Compound & Symmetry & Functional & Result \\
\hline
BaPtAuAsSb & P4/nmm & MS0 & volume of the unit cell 230.7 Å³; number of atoms in the cell 10 \\
Sr-Ca compound Sr$_{5}$Ca & Amm2 & r2SCAN meta-GGA & volume of the unit cell 648.5 Å³; number of atoms in the cell 12; volume per atom 54.04 Å³ \\
lanthanum osmium zinc carbide (LaOs$_{2}$Zn$_{2}$C) & P4/mmm & HSE06 hybrid DFT & volume of the unit cell (6 atoms) 95.39 Å³ \\
Al$_{2}$GeO$_{5}$ & Pnnm & HSE06 hybrid DFT & volume of the unit cell 361.6 Å³; number of atoms in the cell 32 \\
barium molybdenum sulfide (BaMoS$_{4}$) & I4$_{1}$/a & HSE06 hybrid DFT & volume of the unit cell 687.2 Å³; number of atoms in the cell 24; volume per atom 28.63 Å³ \\
SrFI & P4/nmm & rev-vdW-DF2 & volume of the unit cell 161.5 Å³; number of atoms in the cell 6 \\
CaYSeS & R3m & optB88-vdW & volume of the unit cell (hexagonal axes) 280.8 Å³; number of formula units Z 3; volume per atom 23.40 Å³ \\
HfZrTa2Se8 & C2/m & rVV10 & volume of the unit cell 582.3 Å³; number of formula units Z 2; volume per atom 24.26 Å³ \\
cobalt platinum nickel silicide (CoPt$_{2}$NiSi$_{4}$) & Pm & DFT (PBEsol) & volume of the unit cell (8 atoms) 105.9 Å³; volume per atom 13.24 Å³ \\
NbV5Ga6 & P2/m & r2SCAN meta-GGA & volume of the unit cell 176.6 Å³; number of formula units Z 1 \\
K$_{2}$PdF$_{3}$I & Amm2 & HSE06 hybrid DFT & volume of the unit cell (Z = 2) 313.1 Å³ \\
Rb2LuCuCl6 & Fm-3m & r²SCAN+rVV10 & volume of the unit cell (40 atoms) 1037 Å³ \\
thallium copper cadmium chloride (Tl$_{2}$CuCdCl$_{6}$) & I4/m & r²SCAN+U+rVV10 & volume of the unit cell (Z = 2) 497.2 Å³ \\
La$_{5}$Sb$_{4}$P & R$\bar{3}$m & r²SCAN+rVV10 & volume of the unit cell (hexagonal axes) 997.8 Å³; number of formula units Z 3; volume per atom 33.26 Å³ \\
magnesium gold phosphide (MgAu$_{4}$P$_{2}$) & P4$_{2}$/mnm & r2SCAN meta-GGA & volume of the unit cell 261.8 Å³; number of formula units Z 2 \\
Hf$_{5}$CN$_{4}$ & I4/m & DFT (PBE) & volume of the unit cell 237.9 Å³; number of formula units Z 2 \\
Cu$_{2}$SiSTeSe & P2$_{1}$ & DFT-LDA & volume of the unit cell 243.5 Å³; number of formula units Z 2 \\
Rh-V-Sn compound Rh$_{2}$VSn & I4/mmm & vdW-DF-cx & volume of the unit cell (Z = 2) 119.0 Å³ \\
sodium silver chloride (Na$_{4}$AgCl$_{5}$) & Immm & PET-OMat-S (machine-learned potential) & volume of the unit cell (20 atoms) 457.2 Å³ \\
silver gallium selenide (AgGaSe$_{2}$) & P$\bar{4}$m2 & r²SCAN0 & volume of the unit cell 98.18 Å³; number of atoms in the cell 4 \\
indium gallium scandium phosphide (In$_{4}$GaScP$_{6}$) & Pmm2 & PET-OMAD-S (machine-learned potential) & volume of the unit cell 294.1 Å³; number of formula units Z 1 \\
SrB$_{2}$O$_{4}$ & Pbca & r2SCAN meta-GGA & volume of the unit cell 343.8 Å³; number of atoms in the cell 28 \\
lutetium tin oxide (LuSnO) & P4/nmm & DFT (PBEsol) & volume of the unit cell 112.3 Å³; number of formula units Z 2 \\
Pt-Fe-Ga compound Pt$_{4}$Fe$_{4}$Ga & I4/mmm & DFT (PBEsol) & volume of the unit cell 240.5 Å³; number of atoms in the cell 18; volume per atom 13.36 Å³ \\